Computed values

HfZrPtSe<sub>6</sub> (space group P3m1), [11-20]–[1-100] shear strain: +2.25% by HSE06+D3(BJ) (remark: doubtful: the gap is so narrow that the bands may be crossed or inverted) => calculated min. direct gap 1.034 eV